According to r²SCAN, CaAl4 (I4/mmm) has a redness minus yellowness (a* − b*) of 8.9.